Formula; Symmetry; System; Functional; Remark; ΔE‡_diss from H2S(g) (r²SCAN) [eV]
ScPd5Ge; P4/mmm; (001) surface plane; r2SCAN meta-GGA; on (001), with the saddle 0.12 eV below the gas; 0.00